Computed values

At the r2SCAN meta-GGA level, tetragonal Al4NiSc2Si2 (#139) shows a unit-cell volume (18 atoms) of 295.9 Å³.

At the LAK level, H4SnNCl3 (R3) shows a cell volume V (hexagonal axes) of 543.2 Å³, a number of atoms in the cell of 27 and a volume per atom of 20.12 Å³.

At the DFT (PBE) level, orthorhombic Hg3Cd3Mg2Se8 (#16) shows a unit cell volume of 470.6 Å³, a number of atoms in the cell of 16 and a volume per atom of 29.41 Å³.

At the SOGGA level, tetragonal CoAgCuBr4 (#82) shows a conventional cell volume (14 atoms) of 362.2 Å³.

At the HSE06 hybrid DFT level, monoclinic NiCoGe2 (#11) shows a unit-cell volume of 100.4 Å³ and a number of atoms in the cell of 8.

At the DFT (PBE) level, monoclinic NiCoO2 (#10) shows a unit cell volume (4 atoms) of 37.34 Å³ and a volume per atom of 9.335 Å³.

According to DFT (PBE), ZrPt4 (P4/m) has a unit cell volume (Z = 4) of 328.2 Å³.

At the r2SCAN meta-GGA level, LuNi4Sb (F-43m) shows a conventional cell volume of 337.2 Å³ and a number of formula units Z of 4.

According to r2SCAN meta-GGA, Y5Ir3 (P63/mcm) has a unit-cell volume (Z = 2) of 373.9 Å³.

According to r2SCAN meta-GGA, NiAs-type PbPt has a conventional cell volume of 89.28 Å³, a number of atoms in the cell of 4 and a volume per atom of 22.32 Å³.

At the r2SCAN meta-GGA level, hexagonal GaZnLa (#194) shows a unit cell volume (Z = 2) of 140.7 Å³.

According to revPBE, ZrTi2NiSi4 (Pm) has a volume of the unit cell (8 atoms) of 127.3 Å³.